First-principles data

Q: What does DFT (PBE) give for an Au atom occupying a Mg lattice site in C14 Laves phase Zn2Mg (substitution level 1/12)?
A: The mean density of states in a window of roughly ±0.4 eV centred on E_F is 0.240 states/eV per atom.

Q: What does DFT (PBE) give for Cu2ScY [Fm-3m, No. 225]?
A: The mean density of states in a window of roughly ±0.4 eV centred on E_F is 0.798 states/eV per atom, the Voigt–Reuss–Hill shear modulus is 31.30 GPa, the E_Hill is 82.94 GPa, the frequency of the highest optical mode at Γ in the computed cell is 195.0 cm⁻¹, the ν_H is 0.325 and the longitudinal wave speed c_L in a polycrystal is 4.619 km s⁻¹.

Task: estimate the DFT-LDA result for μ-Mo6Fe7.
Answer: mean density of states in a window of roughly ±0.4 eV centred on E_F 1.257 states/eV per atom, spin polarization near the Fermi level -4.57 % and largest local spin magnetic moment μ_spin 0.627 Bohr magnetons

Task: estimate the DFT (PBE) result for the neutral N vacancy (site 2 of 2) in Nb2CN [P-3m1, No. 164] (calculated in a cell of 48 atoms).
Answer: mean density of states in a window of roughly ±0.4 eV centred on E_F 0.430 states/eV per atom

Task: estimate the DFT-LDA result for AgAl [P4/mmm, No. 123].
Answer: mean density of states in a window of roughly ±0.4 eV centred on E_F 0.358 states/eV per atom and mixing energy relative to Al and Ag in the Fm-3m structure -51.88 meV atom⁻¹

Task: estimate the DFT (r2SCAN) result for a neutral Nb-on-Hf antisite (site 3 of 4) in Hf4ZrNbN6 [P3m1] (36-atom cell).
Answer: mean density of states in a window of roughly ±0.4 eV centred on E_F 0.278 states/eV per atom

Task: estimate the DFT (PBEsol) result for alpha-molybdenum diboride [P6/mmm, No. 191].
Answer: mean density of states in a window of roughly ±0.4 eV centred on E_F 0.476 states/eV per atom, Voigt–Reuss–Hill shear modulus 166.0 GPa, E_Hill 424.7 GPa, elastic stiffness coefficient c11 606.7 GPa, elastic stiffness coefficient c12 147.7 GPa and elastic stiffness coefficient c13 244.3 GPa
As measured, MoB2 (phase not stated) has a Young's modulus of 569 GPa.

Q: What does TPSS give for MnGaGe [P4/nmm]?
A: The mean density of states in a window of roughly ±0.4 eV centred on E_F is 0.472 states/eV per atom, the spin polarization near the Fermi level is -7.36 % and the largest local spin magnetic moment μ_spin is 2.029 Bohr magnetons.
When it is measured, the ordered moment is 1.66 μB (Cu2Sb type, for Mn, M(I) site).

Q: What does DFT (PBEsol) give for BiLa2 [I4/mmm, No. 139]?
A: The mean density of states in a window of roughly ±0.4 eV centred on E_F is 1.193 states/eV per atom.

Task: estimate the DFT (PBE) result for AlB2-type vanadium diboride [P6/mmm, No. 191].
Answer: mean density of states in a window of roughly ±0.4 eV centred on E_F 0.401 states/eV per atom

Task: estimate the MS2 result for Zr2Ta2Si3Ge [Pm].
Answer: mean density of states in a window of roughly ±0.4 eV centred on E_F 0.470 states/eV per atom

Q: What does DFT (PBE) give for AuAg [P4/mmm, No. 123]?
A: The mean density of states in a window of roughly ±0.4 eV centred on E_F is 0.276 states/eV per atom and the mixing energy relative to Au and Ag in the Fm-3m structure is -61.70 meV atom⁻¹.

Task: estimate the DFT-LDA result for WMo2VTe8 [Pm] (+1.2% biaxial strain in the (001) plane).
Answer: mean density of states in a window of roughly ±0.4 eV centred on E_F 0.380 states/eV per atom

Task: estimate the rSCAN result for MoTa2B6 [R-3m, No. 166].
Answer: mean density of states in a window of roughly ±0.4 eV centred on E_F 0.369 states/eV per atom

Q: What does PBE+D3(BJ) give for PtSeTe [P3m1, No. 156]?
A: The mean density of states in a window of roughly ±0.4 eV centred on E_F is 0.328 states/eV per atom.

Task: estimate the WC result for a Mn atom occupying a Ge lattice site (next to 1 Ge and 3 Sn) in Ge3Sn [P3m1, No. 156] (substitution level 1/27).
Answer: mean density of states in a window of roughly ±0.4 eV centred on E_F 0.145 states/eV per atom, spin polarization near the Fermi level 8.86 %, total spin moment per cell 3.36 Bohr magnetons and largest local spin magnetic moment μ_spin 3.272 Bohr magnetons

Task: estimate the SCAN result for Pb3La [Pm-3m, No. 221].
Answer: mean density of states in a window of roughly ±0.4 eV centred on E_F 0.539 states/eV per atom

Task: estimate the DFT (PBEsol) result for PdSb2 [Pa-3].
Answer: mean density of states in a window of roughly ±0.4 eV centred on E_F 0.337 states/eV per atom

Task: estimate the GFN1-xTB (tight binding) result for VMoW2S8 [Pmm2, No. 25].
Answer: mean density of states in a window of roughly ±0.4 eV centred on E_F 0.384 states/eV per atom, Voigt–Reuss–Hill shear modulus 26.31 GPa, E_Hill 67.61 GPa and ν_H 0.285

Q: What does DFT (r2SCAN) give for Ti2CN [P4/mmm, No. 123] (periodic 1/1 multilayer)?
A: The mean density of states in a window of roughly ±0.4 eV centred on E_F is 0.299 states/eV per atom.

Q: What does optB88-vdW give for TiHf3C4 [Pm-3m, No. 221]?
A: The mean density of states in a window of roughly ±0.4 eV centred on E_F is 0.149 states/eV per atom.

Q: What does revPBE give for a neutral Hf vacancy in HfTa2NbC4 [Cmmm] (32-atom cell)?
A: The mean density of states in a window of roughly ±0.4 eV centred on E_F is 0.272 states/eV per atom.

Task: estimate the DFT-LDA result for Zn substituting for Co in CoPdNi [P-3m1] (25% Zn).
Answer: mean density of states in a window of roughly ±0.4 eV centred on E_F 1.239 states/eV per atom, spin polarization near the Fermi level -56.29 %, total spin moment per cell 8.289 Bohr magnetons and largest local spin magnetic moment μ_spin 1.781 Bohr magnetons

Task: estimate the DFT (PBE) result for L10 AuPd (remark: doubtful).
Answer: mean density of states in a window of roughly ±0.4 eV centred on E_F 0.694 states/eV per atom